First-principles data

r2SCAN meta-GGA gives the (107) surface of Ta4W3 [I4/mmm] an E_vac − EF of 4.87 eV.
r2SCAN meta-GGA gives MnAu8In2 [C2/m] a magnetic moment per atom of 0.00 μ_B/atom.
r2SCAN meta-GGA predicts that MgP2O6 [C2/c] has a one-dimensional rms displacement of Mg atoms at 298 K of 0.078 angstrom, a one-dimensional rms displacement of P atoms at 298 K of 0.071 angstrom and a one-dimensional rms displacement of O atoms at 298 K of 0.097 angstrom.
PBE+D3 gives L12 NbRh3 a rigidity modulus μ of the isotropic aggregate of 164 GPa, an effective isotropic Young modulus Y of 411 GPa, an isotropic transverse contraction ratio of 0.251, a single-crystal elastic constant C11 of 436 GPa, a single-crystal elastic constant C12 of 194 GPa and a single-crystal elastic constant C13 of 194 GPa.